DFT results

La-Co compound La2Co3 (Fdd2); r2SCAN meta-GGA; average Bader volume of La 23.2 Å^3; average Bader volume of Co 18.2 Å^3
lead lanthanum bromide (PbLa2Br2) (R-3m); r2SCAN+rVV10; energy offset between the first and second valence bands 0.00 eV
AlH2Cl3 (Cmcm); r2SCAN+rVV10; electron effective mass m_e* along the c direction 0.50 m₀; electron effective mass along a 0.80 m₀; m_e*[010] 4.1 m₀
Ca-Au compound Ca2Au3 (P-3m1); WC; lowest Γ-point phonon frequency excluding acoustic modes (imaginary reported as negative) 58.72 cm^-1
barium promethium platinum oxide (BaPm2PtO5) (P4/mbm); r2SCAN shifted to the HSE06 gap; refractive index for 589 nm light polarised normal to the c axis 2.26; index of refraction for c-polarized light (589 nm) 2.31
Ac2GeI2 (P-3m1); r2SCAN+rVV10; m_e* (DOS) 1.2 m₀; effective conduction band density of states (300 K) 3.2e+19 per cm³; energy separation to the next conduction band 2.05 eV; m_h* 0.93 m₀; hole density-of-states effective mass 4.6 m₀; hole effective density of states (Nv) at room temperature 2.5e+20 per cm³
C11b TaNi2(001) on trigonal Te(10-10); r2SCAN+rVV10 with HSE06 band edges (remark: this method failed a lab check: a barrier's change between two metals on one substrate); barrier height Φ_Bn 0.324 eV; barrier height Φ_Bp 0.0875 eV
WMoS3Te, sheet, +1.6% biaxial strain in its plane; optB88-vdW; hole effective mass m_h* harmonically averaged over directions 2.130 m₀
La4MgTe7 (Cm); r2SCAN+rVV10; band gap pressure coefficient -62.8 meV/GPa; computed volume deformation potential of the band gap a_V 2.83 eV; computed a_V (lowest direct gap) 2.21 eV; bulk modulus of elasticity 45.1 GPa
Te45Ge36Sb19 glass; r2SCAN+D3 (remark: a learned potential made the glass); energy of formation 0.055 eV per atom
mercury cadmium oxide (HgCd4O5) (C2/m), (101) surface plane, terminated by HgCd4O5 over HgCd4O5; r2SCAN meta-GGA; isotropic surface stress f (tensile positive) 3.1 N/m
CuPS3 (P4_2/mnm), at 4 GPa; DFT (PBEsol); hole effective mass m_h* harmonically averaged over directions 1.233 m₀
LiZrRhGe (F-43m); WC (remark: without LO-TO splitting); highest phonon wavenumber at q = 0 (without LO–TO splitting) 408 cm^-1
La-Ru-Ga-Sn compound La2Ru2GaSn (Cm); r2SCAN meta-GGA; formation energy -0.58 eV per atom
ScZrN (P3m1); r2SCAN meta-GGA; CIE 1976 lightness 72; a* value -1; CIE b* 8; CIELAB chroma C* 8
cadmium zinc tin arsenide (CdZnSn2As4) (I-4), n-type conduction; r2SCAN + spin-orbit coupling (remark: The undoped crystal's own electrons and holes change the coefficient by 10 μV/K or more up to 10¹⁸ per cm³ at 600 K and up to 10¹⁸ at 900 K, and the second set's often at heavier doping and lower temperature too. Those values hang on the gap, and on giving electrons and holes the same relaxation time. r2SCAN usually makes a gap too narrow. HSE06 gives these bands a gap of 0.45 eV); Seebeck coefficient α for a doping density of 1e+18/cm³ at room temperature -68 μV K⁻¹; Seebeck coefficient α for a doping density of 1e+19/cm³ at room temperature -35 μV K⁻¹
Ba-Ir-In compound BaIr4In12 (Im-3m); r2SCAN meta-GGA; DOS at E_F with SOC 0.50 per eV per atom
La-Ni-Ga compound La2Ni4Ga5 (Fmmm); r2SCAN meta-GGA; ρλ along the worst axis 28.7 ×10⁻¹⁶ Ω m²
strontium lanthanum copper sulfide (SrLaCuS3) (Pnma); r2SCAN meta-GGA; B_0 67 GPa
MnIn2TeO8 (Cmmm); r2SCAN+U; mean atomic volume 11.7 Å³ per atom
neodymium gallium telluride (NdGaTe2) (Cmcm); r2SCAN+rVV10; shear modulus μ 25 GPa; Young modulus 65 GPa
Na2ZrSb2Se6 (C2/m); r2SCAN+rVV10 shifted to the HSE06 gap; n(589 nm, E ⊥ ab) 3.06; index of refraction along b at a wavelength of 589 nm 4.81; index of refraction for a-polarized light (589 nm) 5.08
Ba4Pd3Zn (Pmm2); r2SCAN meta-GGA; unscreened Drude plasma energy 2.61 eV; lowest of the three principal unscreened plasma energies 2.05 eV; energy of the lowest plasmon mode 6.07 eV; plasmonic quality factor −ε_1/ε_2 at 633 nm 0.03; solar absorptivity of the opaque material 51 %; daylight transmission at 10 nm thickness 38 %
CaRuF6 (P312); HSE06 hybrid DFT; computed energy band gap 2.56 eV